First-principles data

Task: estimate the DFT-LDA result for BaSrZrRuO6 (space group Cm, #8) (remark: doubtful).
Answer: volume of the conventional unit cell 258.0 Å³ and number of atoms in the cell 20

Q: What does PET-MAD-S 1.6 (machine-learned potential) give for Pb3Sn2S3Te2 (space group Cm, #8)?
A: The volume of the unit cell is 583.2 Å³ and the number of formula units Z is 2.

Q: What does MACE-MPA-0 (machine-learned potential) give for In2GaSb3 (space group C2221, #20)?
A: The unit cell volume is 812.0 Å³ and the number of formula units Z is 4.

Task: estimate the r2SCAN meta-GGA result for NaVTeO5 (space group P21/c).
Answer: unit-cell volume 442.9 Å³ and number of atoms in the cell 32

Q: What does SevenNet-0 (machine-learned potential) give for RuAuF6 (space group R-3m, #166)?
A: The unit cell volume (hexagonal axes, Z = 3) is 317.0 Å³ and the volume per atom is 13.21 Å³.

Q: What does PBE+D3(BJ) give for zinc silicon nitride (ZnSiN2) (space group P-6m2, #187)?
A: The unit-cell volume is 45.97 Å³ and the number of formula units Z is 1.

Task: estimate the GGA-PBEsol result for Sr2ScTaO6 (space group Pmm2, #25).
Answer: unit cell volume (Z = 1) 132.2 Å³

Q: What does PBE+U give for Gd3Cu8Al (space group P63/mmc, #194)?
A: The unit cell volume is 404.9 Å³ and the number of formula units Z is 2.

Q: What does PBE+U give for Sr5MoV4O15 (space group C2/m, #12)?
A: The volume of the unit cell (Z = 2) is 620.0 Å³ and the volume per atom is 12.40 Å³.

Task: estimate the GGA-PBEsol result for Co3Al (space group Fm-3m, #225).
Answer: cell volume V 175.7 Å³, number of formula units Z 4 and volume per atom 10.98 Å³

Task: estimate the r2SCAN meta-GGA result for fluorite-type strontium dichloride (space group Fm-3m, #225).
Answer: cell volume V (12 atoms) 342.6 Å³ and volume per atom 28.55 Å³

Q: What does GGA-PBEsol give for Mg2ZnHgF4 (space group P2/m, #10)?
A: The unit cell volume (8 atoms) is 135.5 Å³.

Q: What does r2SCAN+rVV10 give for WTeF4 (space group I4mm)?
A: The unit cell volume (12 atoms) is 253.7 Å³.

Task: estimate the PET-OMat-S (machine-learned potential) result for InGa2N3 (space group C222, #21).
Answer: cell volume 314.5 Å³ and number of formula units Z 4

Q: What does vdW-DF-cx give for CdZn2S3 (space group I-4m2, #119)?
A: The unit cell volume (12 atoms) is 260.7 Å³.

Q: What does GGA-PBEsol give for AuInSe2 (space group C2)?
A: The unit-cell volume is 204.3 Å³ and the number of atoms in the cell is 8.